First-principles data

compound & space group & case & functional & plasma energy of the free electrons [eV] \\
\hline
cubic ScRu3C (scandium ruthenium carbide) & #221 & - & r2SCAN, from the optical spectrum & 4.36 \\
rhombohedral Li-Ga-Al compound Li2Ga2Al & #166 & - & r2SCAN, from the optical spectrum & 6.35 \\
rhombohedral BaLuTe2 (barium lutetium telluride) & #166 & - & r2SCAN+rVV10, from the optical spectrum & 3.97 \\
SrBi2Sb & P4/mmm & wavelength: 633, thickness: 10 & PBEsol, from the optical spectrum & 6.72 \\